According to r²SCAN+rVV10, Mg3As2 [C2/m] has a volume of the conventional unit cell (Z = 6) of 648.3 Å³.
At the PET-OMat-S (machine-learned potential) level, Cu3Mg3S5Se [P3m1] shows a volume of the conventional unit cell of 251.1 Å³ and a number of atoms in the cell of 12.
At the MACE-MPA-0 (machine-learned potential) level, AgTiHf [P4/mmm] shows a volume of the conventional unit cell (6 atoms) of 113.9 Å³ and a volume per atom of 18.99 Å³.
At the MACE-MPA-0 (machine-learned potential) level, In2Al4N5As [P1] shows a volume of the conventional unit cell (Z = 1) of 165.6 Å³.
At the Stillinger-Weber (force field) level, Cd6TeS5 [P31m] shows a volume of the conventional unit cell of 314.3 Å³ and a number of atoms in the cell of 12.
At the r²SCAN level, CdPbCs2Se4 [C2] shows a volume of the conventional unit cell of 620.3 Å³ and a number of atoms in the cell of 16.
According to LDA, AlCdMnAgO4 [I-4] has a volume of the conventional unit cell of 207.5 Å³ and a number of atoms in the cell of 16.
At the MACE-MPA-0 (machine-learned potential) level, AgPtTi [P4/nmm] shows a volume of the conventional unit cell of 99.71 Å³, a number of atoms in the cell of 6 and a volume per atom of 16.62 Å³.
According to PBEsol, AgSnSb [Ima2] has a volume of the conventional unit cell of 279.1 Å³, a number of formula units Z of 4 and a volume per atom of 23.25 Å³.
According to PBEsol, Al3Ir [C2/m] has a volume of the conventional unit cell (8 atoms) of 115.9 Å³.
According to PET-OMAD-S (machine-learned potential), PdSi [Pmmn] has a volume of the conventional unit cell of 55.70 Å³ and a number of atoms in the cell of 4.
According to r²SCAN, MoTiB4 [P6/mmm] has a volume of the conventional unit cell (Z = 1) of 51.48 Å³.
According to r²SCAN, NaNdTiO4 [P4/nmm] has a volume of the conventional unit cell (14 atoms) of 180.5 Å³ and a volume per atom of 12.89 Å³.
According to r²SCAN, W3Lu2O12 [C2/c] has a volume of the conventional unit cell (Z = 4) of 882.6 Å³ and a volume per atom of 12.98 Å³.
According to r²SCAN+D3(BJ), NbIr2BiS8 [Pmn2_1] has a volume of the conventional unit cell of 493.8 Å³ and a number of atoms in the cell of 24.
At the r²SCAN level, majindeite (Mo3Mg2O8) shows a volume of the conventional unit cell (Z = 2) of 284.4 Å³.
According to r²SCAN, La2ON [P4/mmm] has a volume of the conventional unit cell of 71.16 Å³ and a number of atoms in the cell of 4.
According to PBEsol, In5AlBi6 [P-4m2] has a volume of the conventional unit cell (12 atoms) of 344.4 Å³ and a volume per atom of 28.70 Å³.
At the MS2 level, Sc2HfB6 [P6/mmm] shows a volume of the conventional unit cell of 88.87 Å³ and a number of atoms in the cell of 9.
At the r²SCAN level, Zn2CuPd [Pmmn] shows a volume of the conventional unit cell (Z = 2) of 106.2 Å³.
At the PBEsol level, TiMnFe2Ir2Al2 [I-4] shows a volume of the conventional unit cell (Z = 4) of 405.2 Å³.
According to r²SCAN, ordered Zr2Cu3Al0.5Ga0.5 [Fmm2] has a volume of the conventional unit cell of 756.1 Å³, a number of atoms in the cell of 48 and a volume per atom of 15.75 Å³.
According to r²SCAN, L12 Pt3Sc has a volume of the conventional unit cell (Z = 1) of 63.22 Å³.
At the r²SCAN level, γ-AlTi [P4/mmm] shows a volume of the conventional unit cell (2 atoms) of 32.18 Å³.
At the r²SCAN+U+rVV10 level, VMnCs2Br6 [Fm-3m] shows a volume of the conventional unit cell of 1222 Å³, a number of atoms in the cell of 40 and a volume per atom of 30.54 Å³.
According to HSE06, AgCu2PS4 [Pmn21] has a volume of the conventional unit cell (16 atoms) of 301.3 Å³ and a volume per atom of 18.83 Å³.
At the r²SCAN level, Zr3Pt2RhZn3 [P-62m] shows a volume of the conventional unit cell of 154.0 Å³ and a number of formula units Z of 1.
At the PET-MAD-S 1.6 (machine-learned potential) level, Pb3CdSe3Te [R3m] shows a volume of the conventional unit cell (hexagonal axes, 24 atoms) of 788.1 Å³.
At the PBEsol level, hcp Cu [P6_3/mmc] shows a volume of the conventional unit cell of 22.93 Å³, a number of atoms in the cell of 2 and a volume per atom of 11.47 Å³.
At the r²SCAN level, Zr2Cu3F17 [R-3m] shows a volume of the conventional unit cell (hexagonal axes) of 942.5 Å³ and a number of formula units Z of 3.
According to r²SCAN+rVV10, Ga2MgTe2 [I4_1/amd] has a volume of the conventional unit cell (20 atoms) of 603.8 Å³.
At the r²SCAN level, Na3YB2O6 [Pnma] shows a volume of the conventional unit cell (Z = 4) of 578.9 Å³.